Computed values

Within r2SCAN, orthorhombic MoZr₃ (Imm2) is found to have an E_hull of 59 meV/atom, a cohesive energy of the solid of 5.66 eV per atom, a DOS(EF) of 0.83 per eV per atom, an unenhanced Sommerfeld coefficient γ of 7.80 mJ/(mol K²) and a D_calc of 7.28 g/cc. Within r2SCAN, tetragonal Zn₄Fe₅ (I4/mmm) is found to have an E_hull of 34 meV/atom, a cohesive energy of the solid of 3.23 eV per atom, a DOS(EF) of 0.55 per eV per atom, an unenhanced Sommerfeld coefficient γ of 11.79 mJ/(mol K²) and a D_calc of 7.97 g/cc. trigonal PdCu₂Rb₃Br₉ (P3̄m1) was studied in r2SCAN+rVV10, where its E_hull equals 0.0 meV/atom, its cohesive energy of the solid equals 2.98 eV per atom, its DOS(EF) equals 0.27 per eV per atom, its unenhanced Sommerfeld coefficient γ equals 9.6 mJ/(mol K²) and its D_calc equals 4.95 g/cc. Within r2SCAN, La3AgGa3Ge2 (P-62m) is found to have an E_hull of 141 meV/atom, a cohesive energy of the solid of 4.10 eV per atom, a DOS(EF) of 0.49 per eV per atom, an unenhanced Sommerfeld coefficient γ of 10.35 mJ/(mol K²) and a D_calc of 6.96 g/cc. trigonal AgNiBa₆ (P3̄1c) was studied in r2SCAN, where its E_hull equals 32 meV/atom, its cohesive energy of the solid equals 2.51 eV per atom, its DOS(EF) equals 0.70 per eV per atom, its unenhanced Sommerfeld coefficient γ equals 13.20 mJ/(mol K²) and its D_calc equals 3.94 g/cc. Within r2SCAN, orthorhombic Pd₂Co₂Zr₅ (Cmce) is found to have an E_hull of 108 meV/atom, a cohesive energy of the solid of 5.47 eV per atom, a DOS(EF) of 0.73 per eV per atom, an unenhanced Sommerfeld coefficient γ of 15.39 mJ/(mol K²) and a D_calc of 7.89 g/cc. cubic Zn₂IrRh (Fm3̄m) was studied in r2SCAN, where its E_hull equals 37 meV/atom, its cohesive energy of the solid equals 4.18 eV per atom, its DOS(EF) equals 0.58 per eV per atom, its unenhanced Sommerfeld coefficient γ equals 5.44 mJ/(mol K²), its D_calc equals 13.18 g/cc and its energy of formation including the spin-orbit interaction equals -0.301 eV per atom. TaPdSe5 (Cmcm) was studied in r2SCAN+rVV10, where its E_hull equals 10 meV/atom, its cohesive energy of the solid equals 4.32 eV per atom, its DOS(EF) equals 0.21 per eV per atom, its unenhanced Sommerfeld coefficient γ equals 3.50 mJ/(mol K²), its D_calc equals 7.16 g/cc and its energy of formation including the spin-orbit interaction equals -0.566 eV per atom. Fe6Al2B (Fm-3m) was studied in r2SCAN, where its E_hull equals 151 meV/atom, its cohesive energy of the solid equals 4.68 eV per atom, its DOS(EF) equals 0.80 per eV per atom, its unenhanced Sommerfeld coefficient γ equals 17.01 mJ/(mol K²) and its D_calc equals 6.28 g/cc. orthorhombic Co₆La₅ (Cmmm) was studied in r2SCAN, where its E_hull equals 100 meV/atom, its cohesive energy of the solid equals 4.33 eV per atom, its DOS(EF) equals 0.41 per eV per atom, its unenhanced Sommerfeld coefficient γ equals 10.7 mJ/(mol K²) and its D_calc equals 6.78 g/cc. Within r2SCAN, CsCl-type TlLa (Pm3̄m) is found to have an E_hull of 0.0 meV/atom, a cohesive energy of the solid of 3.54 eV per atom, a DOS(EF) of 0.72 per eV per atom, an unenhanced Sommerfeld coefficient γ of 3.40 mJ/(mol K²), a D_calc of 9.06 g/cc and an energy of formation including the spin-orbit interaction of -0.594 eV per atom. hexagonal ZnRhBa (P6̄m2) was studied in r2SCAN, where its E_hull equals 73 meV/atom, its cohesive energy of the solid equals 3.31 eV per atom, its DOS(EF) equals 0.35 per eV per atom, its unenhanced Sommerfeld coefficient γ equals 2.46 mJ/(mol K²) and its D_calc equals 6.68 g/cc. Sc3ZrFe8 (R3m) was studied in r2SCAN, where its E_hull equals 0.0 meV/atom, its cohesive energy of the solid equals 4.78 eV per atom, its DOS(EF) equals 0.28 per eV per atom, its unenhanced Sommerfeld coefficient γ equals 7.9 mJ/(mol K²) and its D_calc equals 6.36 g/cc. Within r2SCAN, monoclinic Au₃AgCa₆ (P2₁/m) is found to have an E_hull of 74 meV/atom, a cohesive energy of the solid of 3.12 eV per atom, a DOS(EF) of 0.66 per eV per atom, an unenhanced Sommerfeld coefficient γ of 15.5 mJ/(mol K²), a D_calc of 5.34 g/cc and an energy of formation including the spin-orbit interaction of -0.567 eV per atom. Within r2SCAN, PuRh2Au (P4/mmm) is found to have an E_hull of 0.0 meV/atom, a cohesive energy of the solid of 4.92 eV per atom, a DOS(EF) of 0.83 per eV per atom, an unenhanced Sommerfeld coefficient γ of 7.88 mJ/(mol K²), a D_calc of 15.51 g/cc and an energy of formation including the spin-orbit interaction of -0.582 eV per atom. Within r2SCAN, orthorhombic AlRu₂YC (Cmcm) is found to have an E_hull of 36 meV/atom, a cohesive energy of the solid of 6.08 eV per atom, a DOS(EF) of 0.82 per eV per atom, an unenhanced Sommerfeld coefficient γ of 9.70 mJ/(mol K²) and a D_calc of 7.02 g/cc. Within r2SCAN, V4Mn3Ni (Pmmm) is found to have an E_hull of 56 meV/atom, a cohesive energy of the solid of 4.29 eV per atom, a DOS(EF) of 0.69 per eV per atom, an unenhanced Sommerfeld coefficient γ of 12.88 mJ/(mol K²) and a D_calc of 6.83 g/cc. tetragonal In₆Pt₄Ca (I4̄2m) was studied in r2SCAN, where its E_hull equals 25 meV/atom, its cohesive energy of the solid equals 4.24 eV per atom, its DOS(EF) equals 0.45 per eV per atom, its unenhanced Sommerfeld coefficient γ equals 11.7 mJ/(mol K²), its D_calc equals 10.26 g/cc and its energy of formation including the spin-orbit interaction equals -0.662 eV per atom. orthorhombic Pd₂Mg₁₀Sr (Fmmm) was studied in r2SCAN, where its E_hull equals 48 meV/atom, its cohesive energy of the solid equals 2.33 eV per atom, its DOS(EF) equals 0.46 per eV per atom, its unenhanced Sommerfeld coefficient γ equals 14.2 mJ/(mol K²) and its D_calc equals 3.10 g/cc. cubic SnMgSr₂ (Fm3̄m) was studied in r2SCAN, where its E_hull equals 119 meV/atom, its cohesive energy of the solid equals 2.59 eV per atom, its DOS(EF) equals 0.28 per eV per atom, its unenhanced Sommerfeld coefficient γ equals 2.64 mJ/(mol K²), its D_calc equals 3.93 g/cc and its energy of formation including the spin-orbit interaction equals -0.454 eV per atom. Within r2SCAN, tetragonal ordered Ti₂In₂.₅Al₀.₅ (P4/m) is found to have an E_hull of 65 meV/atom, a cohesive energy of the solid of 3.66 eV per atom, a DOS(EF) of 0.52 per eV per atom, an unenhanced Sommerfeld coefficient γ of 6.15 mJ/(mol K²) and a D_calc of 6.87 g/cc. Within r2SCAN+rVV10, orthorhombic SnLa₃As (Pnma) is found to have an E_hull of 45 meV/atom, a cohesive energy of the solid of 4.99 eV per atom, a DOS(EF) of 0.67 per eV per atom, an unenhanced Sommerfeld coefficient γ of 7.95 mJ/(mol K²), a D_calc of 6.34 g/cc and an energy of formation including the spin-orbit interaction of -1.148 eV per atom. Within r2SCAN, rhombohedral Al₃AgTi₂ (R3̄m) is found to have an E_hull of 63 meV/atom, a cohesive energy of the solid of 4.16 eV per atom, a DOS(EF) of 0.40 per eV per atom, an unenhanced Sommerfeld coefficient γ of 5.70 mJ/(mol K²) and a D_calc of 4.85 g/cc. Li15Ta16O48 (R3) was studied in r2SCAN, where its E_hull equals 22 meV/atom, its cohesive energy of the solid equals 6.55 eV per atom, its DOS(EF) equals 0.17 per eV per atom, its unenhanced Sommerfeld coefficient γ equals 32.4 mJ/(mol K²), its D_calc equals 7.42 g/cc and its energy of formation including the spin-orbit interaction equals -2.910 eV per atom. Within r2SCAN, orthorhombic ZrGe (Cmcm) is found to have an E_hull of 12 meV/atom, a cohesive energy of the solid of 5.65 eV per atom, a DOS(EF) of 0.29 per eV per atom, an unenhanced Sommerfeld coefficient γ of 1.38 mJ/(mol K²) and a D_calc of 7.25 g/cc. orthorhombic CuMg₄Y (Pmma) was studied in r2SCAN, where its E_hull equals 19 meV/atom, its cohesive energy of the solid equals 2.58 eV per atom, its DOS(EF) equals 0.49 per eV per atom, its unenhanced Sommerfeld coefficient γ equals 7.02 mJ/(mol K²) and its D_calc equals 3.15 g/cc. tetragonal VGeAs (P4/nmm) was studied in r2SCAN, where its E_hull equals 164 meV/atom, its cohesive energy of the solid equals 4.08 eV per atom, its DOS(EF) equals 0.27 per eV per atom, its unenhanced Sommerfeld coefficient γ equals 1.92 mJ/(mol K²) and its D_calc equals 7.23 g/cc. tetragonal Pd₆HfMg (P4/mmm) was studied in r2SCAN, where its E_hull equals 0.0 meV/atom, its cohesive energy of the solid equals 4.78 eV per atom, its DOS(EF) equals 0.64 per eV per atom, its unenhanced Sommerfeld coefficient γ equals 12.08 mJ/(mol K²), its D_calc equals 11.25 g/cc and its energy of formation including the spin-orbit interaction equals -0.695 eV per atom. monoclinic PtPdSb₄ (P2₁/c) was studied in r2SCAN, where its E_hull equals 3 meV/atom, its cohesive energy of the solid equals 3.76 eV per atom, its DOS(EF) equals 0.20 per eV per atom, its unenhanced Sommerfeld coefficient γ equals 2.76 mJ/(mol K²), its D_calc equals 9.47 g/cc and its energy of formation including the spin-orbit interaction equals -0.427 eV per atom. rhombohedral In₃Ca₄ (R3̄) was studied in r2SCAN, where its E_hull equals 24 meV/atom, its cohesive energy of the solid equals 2.73 eV per atom, its DOS(EF) equals 0.48 per eV per atom, its unenhanced Sommerfeld coefficient γ equals 7.84 mJ/(mol K²) and its D_calc equals 4.05 g/cc. Within r2SCAN, tetragonal InNb₂Ta (P4/mmm) is found to have an E_hull of 38 meV/atom, a cohesive energy of the solid of 5.84 eV per atom, a DOS(EF) of 0.51 per eV per atom, an unenhanced Sommerfeld coefficient γ of 4.76 mJ/(mol K²), a D_calc of 10.74 g/cc and an energy of formation including the spin-orbit interaction of -0.038 eV per atom. monoclinic PdNb₂Se₂S₄ (C2/m) was studied in r2SCAN+rVV10, where its E_hull equals 15 meV/atom, its cohesive energy of the solid equals 4.88 eV per atom, its DOS(EF) equals 0.14 per eV per atom, its unenhanced Sommerfeld coefficient γ equals 3.06 mJ/(mol K²) and its D_calc equals 5.17 g/cc.